Computed values

Within r2SCAN, B2O4Pd [I-42d, #122] is found to have a ΔE(VB1–VB2) of 0.07 eV.
K2PaSe4Tl [P2/m, #10] was studied in r²SCAN+rVV10, where its ΔE(VB1–VB2) equals 0.75 eV.
LiMg(NH3)2(BH4)3 [P63/m] was studied in r2SCAN, where its ΔE(VB1–VB2) equals 0.02 eV.
Within r²SCAN+rVV10, Br9Rb3Rh2 [P6_3/mmc, #194] is found to have a ΔE(VB1–VB2) of 0.00 eV.
Within r2SCAN, Ba4AlSbO8 [Cmmm] is found to have a ΔE(VB1–VB2) of 0.00 eV.
Br6CaRbY [P-31c, #163] was studied in r²SCAN+rVV10, where its ΔE(VB1–VB2) equals 0.00 eV.
Within r²SCAN+rVV10, AlBa3ClS4 [Pnma, #62] is found to have a ΔE(VB1–VB2) of 0.00 eV.
BrI2Li2Tl [P-4m2, #115] was studied in r²SCAN+rVV10, where its ΔE(VB1–VB2) equals 0.22 eV.
In3KS5 [C2/m, #12] was studied in r2SCAN, where its ΔE(VB1–VB2) equals 0.00 eV.
BrH3Li4O3 [P2_1/m, #11] was studied in r2SCAN, where its ΔE(VB1–VB2) equals 0.00 eV.
Within r²SCAN+rVV10, Fr2GaNaP2 [Ibam, #72] is found to have a ΔE(VB1–VB2) of 0.00 eV.
Cs2ScTe4Y [P2/m, #10] was studied in r²SCAN+rVV10, where its ΔE(VB1–VB2) equals 0.00 eV.
Within r²SCAN+rVV10, half-Heusler BiLiMg [F-43m, #216] is found to have a ΔE(VB1–VB2) of 0.00 eV.
KTlSnSe2 [C2/m] was studied in r²SCAN+rVV10, where its ΔE(VB1–VB2) equals 0.34 eV.
AsIRa2 [R-3m, #166] was studied in r²SCAN+rVV10, where its ΔE(VB1–VB2) equals 0.00 eV.
AgNbO3 (silver niobate) [Cmcm, #63] was studied in r2SCAN, where its ΔE(VB1–VB2) equals 0.00 eV.
AsCl2F6 [C2/m, #12] was studied in r²SCAN+rVV10, where its ΔE(VB1–VB2) equals 0.33 eV.
Within r2SCAN, B6GaO18ScSr6 [R-3, #148] is found to have a ΔE(VB1–VB2) of 0.00 eV.
AgGeLa3Te7 [P6_3, #173] was studied in r²SCAN+rVV10, where its ΔE(VB1–VB2) equals 0.01 eV.
Br2CsLaTe [Cmcm, #63] was studied in r²SCAN+rVV10, where its ΔE(VB1–VB2) equals 0.00 eV.
Cd2Cl7CsNa2 [I4/mmm, #139] was studied in r²SCAN+rVV10, where its ΔE(VB1–VB2) equals 0.00 eV.
Br4CdMg [R-3m, #166] was studied in r²SCAN+rVV10, where its ΔE(VB1–VB2) equals 0.00 eV.
CaB2S3O13 [P21/m] was studied in r2SCAN, where its ΔE(VB1–VB2) equals 0.00 eV.
Within r²SCAN+U, InO12P3Ti2 [R-3c, #167] is found to have a ΔE(VB1–VB2) of 0.00 eV.
Within r2SCAN, Li2Mg2O12S3 [Pbcn, #60] is found to have a ΔE(VB1–VB2) of 0.00 eV.
Cd4S2SeTe [I-42m, #121] was studied in r²SCAN+rVV10, where its ΔE(VB1–VB2) equals 0.00 eV.
H4SiTe [Amm2, #38] was studied in r²SCAN+rVV10, where its ΔE(VB1–VB2) equals 1.23 eV.
BiCsI6Sn [P312, #149] was studied in r²SCAN+rVV10, where its ΔE(VB1–VB2) equals 0.69 eV.
CCl3Th2 [C2/m, #12] was studied in r²SCAN+rVV10, where its ΔE(VB1–VB2) equals 1.92 eV.
Within r²SCAN+rVV10, Cl6Fr2HgPd [I4/mmm, #139] is found to have a ΔE(VB1–VB2) of 0.41 eV.
Rb3(CO3)F [R-3c] was studied in r2SCAN, where its ΔE(VB1–VB2) equals 0.00 eV.
NaAg2HCl4 [Fmm2] was studied in r2SCAN, where its ΔE(VB1–VB2) equals 0.11 eV.